With r2SCAN+rVV10, we obtain for La₅Sn₂P₂ (space group Cmce, orthorhombic) a hull distance of 75 meV per atom, a crystal binding energy relative to isolated atoms of 5.14 eV atom⁻¹, an electronic density of states at the Fermi level N(EF) of 0.74 per eV per atom, an unrenormalised electronic heat capacity coefficient of 15.66 mJ/(mol K²), a crystallographic density Dx of 6.28 g/cm³ and a formation energy with SOC of -1.238 eV atom⁻¹. Calculations on In5Sn7 (space group Pmm2) with DFT (r2SCAN) yield a hull distance of 139 meV per atom, a crystal binding energy relative to isolated atoms of 2.76 eV atom⁻¹, an electronic density of states at the Fermi level N(EF) of 0.49 per eV per atom, an unrenormalised electronic heat capacity coefficient of 13.9 mJ/(mol K²), a crystallographic density Dx of 7.22 g/cm³ and a formation energy with SOC of 0.142 eV atom⁻¹. With DFT (r2SCAN), we obtain for MnNi3 (space group C2/m) a hull distance of 108 meV per atom, a crystal binding energy relative to isolated atoms of 4.39 eV atom⁻¹, an electronic density of states at the Fermi level N(EF) of 0.76 per eV per atom, an unrenormalised electronic heat capacity coefficient of 7.16 mJ/(mol K²) and a crystallographic density Dx of 8.47 g/cm³. Calculations on CaNbAl₁₁ (space group C2/m, monoclinic) with DFT (r2SCAN) yield a hull distance of 70 meV per atom, a crystal binding energy relative to isolated atoms of 3.86 eV atom⁻¹, an electronic density of states at the Fermi level N(EF) of 0.31 per eV per atom, an unrenormalised electronic heat capacity coefficient of 9.5 mJ/(mol K²) and a crystallographic density Dx of 3.10 g/cm³. Calculations on Ca₃Pt₂Au (space group Cmmm, orthorhombic) with DFT (r2SCAN) yield a hull distance of 33 meV per atom, a crystal binding energy relative to isolated atoms of 4.42 eV atom⁻¹, an electronic density of states at the Fermi level N(EF) of 0.28 per eV per atom, an unrenormalised electronic heat capacity coefficient of 3.96 mJ/(mol K²), a crystallographic density Dx of 9.01 g/cm³ and a formation energy with SOC of -0.863 eV atom⁻¹. With DFT (r2SCAN), we obtain for Fe₂NiCuN (space group P4/mmm, tetragonal) a hull distance of 76 meV per atom, a crystal binding energy relative to isolated atoms of 4.56 eV atom⁻¹, an electronic density of states at the Fermi level N(EF) of 0.63 per eV per atom, an unrenormalised electronic heat capacity coefficient of 7.45 mJ/(mol K²) and a crystallographic density Dx of 7.69 g/cm³. With DFT (r2SCAN), we obtain for Sc₃Co₂Zn (space group P4/mmm, tetragonal) a hull distance of 0.0 meV per atom, a crystal binding energy relative to isolated atoms of 4.19 eV atom⁻¹, an electronic density of states at the Fermi level N(EF) of 0.46 per eV per atom, an unrenormalised electronic heat capacity coefficient of 6.48 mJ/(mol K²) and a crystallographic density Dx of 5.30 g/cm³. Calculations on Ta₂Te₃S (space group P1̄, triclinic) with r2SCAN+rVV10 yield a hull distance of 51 meV per atom, a crystal binding energy relative to isolated atoms of 5.13 eV atom⁻¹, an electronic density of states at the Fermi level N(EF) of 0.36 per eV per atom, an unrenormalised electronic heat capacity coefficient of 5.16 mJ/(mol K²), a crystallographic density Dx of 8.45 g/cm³ and a formation energy with SOC of -0.590 eV atom⁻¹. With DFT (r2SCAN), we obtain for LaCuSiN (space group P4/nmm, tetragonal) a hull distance of 1 meV per atom, a crystal binding energy relative to isolated atoms of 5.35 eV atom⁻¹, an electronic density of states at the Fermi level N(EF) of 0.23 per eV per atom, an unrenormalised electronic heat capacity coefficient of 2.12 mJ/(mol K²) and a crystallographic density Dx of 6.43 g/cm³. With DFT (r2SCAN), we obtain for Ag₂GeP₂ (space group I4̄2d, tetragonal) a hull distance of 36 meV per atom, a crystal binding energy relative to isolated atoms of 3.29 eV atom⁻¹, an electronic density of states at the Fermi level N(EF) of 0.005 per eV per atom, an unrenormalised electronic heat capacity coefficient of 0.065 mJ/(mol K²) and a crystallographic density Dx of 6.05 g/cm³. Calculations on Sc₄Rh₃Au (space group Pmmm, orthorhombic) with DFT (r2SCAN) yield a hull distance of 41 meV per atom, a crystal binding energy relative to isolated atoms of 5.46 eV atom⁻¹, an electronic density of states at the Fermi level N(EF) of 0.49 per eV per atom, an unrenormalised electronic heat capacity coefficient of 9.20 mJ/(mol K²), a crystallographic density Dx of 8.23 g/cm³ and a formation energy with SOC of -0.986 eV atom⁻¹. With DFT (r2SCAN), we obtain for V9Cr3B8 (space group P2/m) a hull distance of 15 meV per atom, a crystal binding energy relative to isolated atoms of 5.84 eV atom⁻¹, an electronic density of states at the Fermi level N(EF) of 0.33 per eV per atom, an unrenormalised electronic heat capacity coefficient of 15.6 mJ/(mol K²) and a crystallographic density Dx of 6.12 g/cm³. Calculations on PdSnTe (space group P2₁3, cubic) with DFT (r2SCAN) yield a hull distance of 30 meV per atom, a crystal binding energy relative to isolated atoms of 3.63 eV atom⁻¹, an electronic density of states at the Fermi level N(EF) of 0.25 per eV per atom, an unrenormalised electronic heat capacity coefficient of 1.80 mJ/(mol K²), a crystallographic density Dx of 8.26 g/cm³ and a formation energy with SOC of -0.411 eV atom⁻¹. Calculations on Mg₂ZrZn (space group Pmmm, orthorhombic) with DFT (r2SCAN) yield a hull distance of 80 meV per atom, a crystal binding energy relative to isolated atoms of 2.73 eV atom⁻¹, an electronic density of states at the Fermi level N(EF) of 0.46 per eV per atom, an unrenormalised electronic heat capacity coefficient of 4.32 mJ/(mol K²) and a crystallographic density Dx of 4.34 g/cm³. With DFT (r2SCAN), we obtain for Au6Ga2Sn (space group C2/m) a hull distance of 56 meV per atom, a crystal binding energy relative to isolated atoms of 3.35 eV atom⁻¹, an electronic density of states at the Fermi level N(EF) of 0.31 per eV per atom, an unrenormalised electronic heat capacity coefficient of 6.66 mJ/(mol K²), a crystallographic density Dx of 13.83 g/cm³ and a formation energy with SOC of -0.078 eV atom⁻¹. Calculations on CaNiIn (space group Pnma, orthorhombic) with DFT (r2SCAN) yield a hull distance of 47 meV per atom, a crystal binding energy relative to isolated atoms of 3.39 eV atom⁻¹, an electronic density of states at the Fermi level N(EF) of 0.55 per eV per atom, an unrenormalised electronic heat capacity coefficient of 3.93 mJ/(mol K²) and a crystallographic density Dx of 5.67 g/cm³. Calculations on ScHf3Ir12 (space group P4/mmm) with DFT (r2SCAN) yield a hull distance of 6 meV per atom, a crystal binding energy relative to isolated atoms of 7.58 eV atom⁻¹, an electronic density of states at the Fermi level N(EF) of 0.84 per eV per atom, an unrenormalised electronic heat capacity coefficient of 31.8 mJ/(mol K²), a crystallographic density Dx of 19.65 g/cm³ and a formation energy with SOC of -0.792 eV atom⁻¹. Calculations on Ni₁₀Ga₃Al₃ (space group Pm, monoclinic) with DFT (r2SCAN) yield a hull distance of 1 meV per atom, a crystal binding energy relative to isolated atoms of 4.58 eV atom⁻¹, an electronic density of states at the Fermi level N(EF) of 0.47 per eV per atom, an unrenormalised electronic heat capacity coefficient of 17.8 mJ/(mol K²) and a crystallographic density Dx of 7.98 g/cm³. Calculations on ZrTaC (space group Pmmn) with DFT (r2SCAN) yield a hull distance of 113 meV per atom, a crystal binding energy relative to isolated atoms of 7.70 eV atom⁻¹, an electronic density of states at the Fermi level N(EF) of 0.48 per eV per atom, an unrenormalised electronic heat capacity coefficient of 3.42 mJ/(mol K²), a crystallographic density Dx of 10.07 g/cm³ and a formation energy with SOC of -0.614 eV atom⁻¹. Calculations on Ti₅CrRh₄ (space group P4/mmm, tetragonal) with DFT (r2SCAN) yield a hull distance of 35 meV per atom, a crystal binding energy relative to isolated atoms of 5.52 eV atom⁻¹, an electronic density of states at the Fermi level N(EF) of 0.86 per eV per atom, an unrenormalised electronic heat capacity coefficient of 20.2 mJ/(mol K²) and a crystallographic density Dx of 8.02 g/cm³. With DFT (r2SCAN), we obtain for La2Ir3AuAs4 (space group P-4m2) a hull distance of 88 meV per atom, a crystal binding energy relative to isolated atoms of 5.24 eV atom⁻¹, an electronic density of states at the Fermi level N(EF) of 0.48 per eV per atom, an unrenormalised electronic heat capacity coefficient of 11.4 mJ/(mol K²), a crystallographic density Dx of 11.57 g/cm³ and a formation energy with SOC of -0.823 eV atom⁻¹. With DFT (r2SCAN), we obtain for Zr₅Te₄ (space group I4/m, tetragonal) a hull distance of 0.0 meV per atom, a crystal binding energy relative to isolated atoms of 5.13 eV atom⁻¹, an electronic density of states at the Fermi level N(EF) of 0.62 per eV per atom, an unrenormalised electronic heat capacity coefficient of 13.23 mJ/(mol K²), a crystallographic density Dx of 7.01 g/cm³ and a formation energy with SOC of -0.953 eV atom⁻¹. With DFT (r2SCAN), we obtain for Ni₆GeSb (space group P4/mmm, tetragonal) a hull distance of 24 meV per atom, a crystal binding energy relative to isolated atoms of 4.45 eV atom⁻¹, an electronic density of states at the Fermi level N(EF) of 0.45 per eV per atom, an unrenormalised electronic heat capacity coefficient of 8.56 mJ/(mol K²), a crystallographic density Dx of 9.62 g/cm³ and a formation energy with SOC of -0.160 eV atom⁻¹. With DFT (r2SCAN), we obtain for Eu₂Pt₂In (space group C2/c, monoclinic) a hull distance of 0.0 meV per atom, a crystal binding energy relative to isolated atoms of 4.63 eV atom⁻¹, an electronic density of states at the Fermi level N(EF) of 0.65 per eV per atom, an unrenormalised electronic heat capacity coefficient of 7.60 mJ/(mol K²), a crystallographic density Dx of 11.29 g/cm³ and a formation energy with SOC of -0.982 eV atom⁻¹. With DFT (r2SCAN), we obtain for LaYAu (space group P4/nmm, tetragonal) a hull distance of 22 meV per atom, a crystal binding energy relative to isolated atoms of 4.47 eV atom⁻¹, an electronic density of states at the Fermi level N(EF) of 0.91 per eV per atom, an unrenormalised electronic heat capacity coefficient of 6.48 mJ/(mol K²), a crystallographic density Dx of 7.90 g/cm³ and a formation energy with SOC of -0.684 eV atom⁻¹. With r2SCAN+U, we obtain for Sr₄CmTi₅O₁₅ (space group C2/m, monoclinic) a hull distance of 14 meV per atom, an electronic density of states at the Fermi level N(EF) of 0.14 per eV per atom, an unrenormalised electronic heat capacity coefficient of 0.41 ×10⁻⁴ k_B/K per atom, a crystallographic density Dx of 5.98 g/cm³, a total magnetization of 6.07 μB per formula unit and a formation energy with SOC of -3.439 eV atom⁻¹. With DFT (r2SCAN), we obtain for La₂Ni₄GaSi (space group P3̄m1, trigonal) a hull distance of 23 meV per atom, a crystal binding energy relative to isolated atoms of 4.81 eV atom⁻¹, an electronic density of states at the Fermi level N(EF) of 0.72 per eV per atom, an unrenormalised electronic heat capacity coefficient of 13.60 mJ/(mol K²) and a crystallographic density Dx of 7.09 g/cm³. With DFT (r2SCAN), we obtain for Zr₈Pd₃In (space group P4/mmm, tetragonal) a hull distance of 24 meV per atom, a crystal binding energy relative to isolated atoms of 5.45 eV atom⁻¹, an electronic density of states at the Fermi level N(EF) of 0.73 per eV per atom, an unrenormalised electronic heat capacity coefficient of 20.8 mJ/(mol K²) and a crystallographic density Dx of 7.77 g/cm³. With DFT (r2SCAN), we obtain for Zr₂Co₃Ga₅ (space group Ibam, orthorhombic) a hull distance of 51 meV per atom, a crystal binding energy relative to isolated atoms of 4.37 eV atom⁻¹, an electronic density of states at the Fermi level N(EF) of 0.31 per eV per atom, an unrenormalised electronic heat capacity coefficient of 7.3 mJ/(mol K²) and a crystallographic density Dx of 7.85 g/cm³. With DFT (r2SCAN), we obtain for Zr₆IrAl₂ (space group P6̄2m, hexagonal) a hull distance of 20 meV per atom, a crystal binding energy relative to isolated atoms of 5.89 eV atom⁻¹, an electronic density of states at the Fermi level N(EF) of 1.14 per eV per atom, an unrenormalised electronic heat capacity coefficient of 24.21 mJ/(mol K²), a crystallographic density Dx of 7.02 g/cm³ and a formation energy with SOC of -0.506 eV atom⁻¹. With r2SCAN+rVV10, we obtain for NiAsTe₄ (space group P2/m, monoclinic) a hull distance of 100 meV per atom, a crystal binding energy relative to isolated atoms of 3.03 eV atom⁻¹, an electronic density of states at the Fermi level N(EF) of 0.58 per eV per atom, an unrenormalised electronic heat capacity coefficient of 8.22 mJ/(mol K²), a crystallographic density Dx of 6.85 g/cm³ and a formation energy with SOC of -0.044 eV atom⁻¹. Calculations on Mg₅Rh₄Bi (space group P4/mmm, tetragonal) with DFT (r2SCAN) yield a hull distance of 61 meV per atom, a crystal binding energy relative to isolated atoms of 3.65 eV atom⁻¹, an electronic density of states at the Fermi level N(EF) of 0.39 per eV per atom, an unrenormalised electronic heat capacity coefficient of 9.2 mJ/(mol K²), a crystallographic density Dx of 7.29 g/cm³ and a formation energy with SOC of -0.385 eV atom⁻¹.